Computed values

According to r²SCAN0, PrPt2 (Fd-3m) has a volume of the unit cell (Z = 8) of 465.1 Å³.
At the PBEsol level, Ba4Ge3Si (Cm) shows a volume of the unit cell of 498.8 Å³ and a number of atoms in the cell of 16.
According to PBE, LaRu3B2 (P6/mmm) has a volume of the unit cell of 82.30 Å³ and a number of atoms in the cell of 6.
According to r²SCAN+rVV10, Na2OP2V2 (I4/mmm) has a volume of the unit cell of 224.6 Å³, a number of formula units Z of 2 and a volume per atom of 16.04 Å³.